## BiCu$_{4}$Sr (No. 216)
DFT-r2SCAN results
reflectance dip wavelength: 600 nm
minimum reflectance of the dip: 49 %

## Ba$_{5}$As$_{9}$ (No. 43)
r²SCAN+rVV10 results
Ba 5p orbital occupancy per atom: 6.0
barium 5p band centre (filled states only, Fermi level at zero): -13.79 eV
As 4s orbital occupancy per atom: 1.7
arsenic 4s band centre (filled states only, Fermi level at zero): -10.75 eV
As 4p orbital occupancy per atom: 4.0
arsenic 4p band centre (filled states only, Fermi level at zero): -2.83 eV

## GdTa7O19 (P-6c2)
DFT-r2SCAN results
theoretical density: 8.60 g/cm3
energy relative to competing phases: -7 meV atom⁻¹
cohesion energy: 7.41 eV per atom

## Sn$_{2}$LiSe$_{3}$ (No. 71)
r²SCAN+rVV10 results
shear modulus μ: 27 GPa
tensile modulus: 68 GPa